Calculated properties

- GaP (gallium(III) phosphide): DFT (PBEsol) mean electron effective mass 0.32 electron masses [observed: electron mass 0.35 m_e (zincblende)]
- TeBr2Cl2 (I-42m): r2SCAN+rVV10 density 3.77 g/cm³, energy above competing phases 6 meV/atom, cohesive energy 2.21 eV/atom
- Ti (titanium) (P6/mmm): r2SCAN meta-GGA resistivity from phonons at 300 K (in the basal plane) 58.26 μΩ cm, resistivity from phonons at 300 K (along c) 54.91 μΩ cm, electron-phonon coupling constant λ 0.367, electrons' mean free path at 300 K 3.809 nm [observed: Ti (P63/mmc): electron–phonon coupling constant 0.38 (empirical, from tunnelling, Tc and specific heat); Ti (hexagonal, P63/mmc): resistivity 48 μΩ cm (single crystal, along c, 298 K); Ti (α, hexagonal close-packed, P63/mmc): resistivity 45.35 μΩ cm (single crystal, in the basal plane, 298 K)]
- KFeZnAs2 (I-4m2): r2SCAN meta-GGA net magnetic moment 0.0 μB per atom
- Sr2CrN3 (P-1): DFT (PBE) formation energy -0.9 eV per atom
- L12 scandium trialuminide: DFT (PBEsol) resistivity at 300 K 6 μΩ cm
- MoPTe (P63/mmc): HSE06 hybrid DFT calculated least direct gap 1.36 eV
- Co2PdInSe4 (P-42m): r2SCAN meta-GGA calculated band gap 0.0 eV